| compound | space group | case | method | remark | result |
|---|---|---|---|---|---|
| Ta4Nb4Ru intermetallic | I4/mmm | - | r2SCAN+rVV10 | - | formation energy per atom -0.17 eV per atom |
| modified spinel Mg2SiO4 | - | Mg(Si) defect | hybrid DFT (HSE06) | further charges may be stable | (2-/-) double acceptor level above the valence band 1.91 eV; (2-/-) double acceptor level below the conduction band 4.72 eV |
| Ta3W2Pd intermetallic | P4/mmm | - | DFT (r2SCAN) | - | interband imaginary permittivity ε″ at 3 eV 16; interband imaginary permittivity ε″ at 5 eV 15 |
| BaCa2Te3 | P-3m1 | holes | r2SCAN+SOC | - | Seebeck coefficient at 300 K and a carrier concentration of 1e+18 cm⁻³ 422 μV/K; Seebeck coefficient at 300 K and a carrier concentration of 1e+19 cm⁻³ 239 μV/K; Seebeck coefficient at 300 K and a carrier concentration of 1e+20 cm⁻³ 100 μV/K |
| TePCl | P3m1 | - | r2SCAN+D3(BJ) | - | volume per atom 24.7 Å³/atom |
| Sr8Bi5I | I-4 | - | r2SCAN+rVV10 | - | formation energy per atom -1.25 eV per atom |
| YbGa2Al2 intermetallic | I4/mmm | - | DFT-PBEsol | - | volume per atom 18.9 Å³/atom |
| SrRhBi2 intermetallic | Immm | - | Meep, on r2SCAN+rVV10 | - | contrast of the reticle's dense line/space pattern 93.9 %; mask's best-focus shift between two pitches 10.3 nm |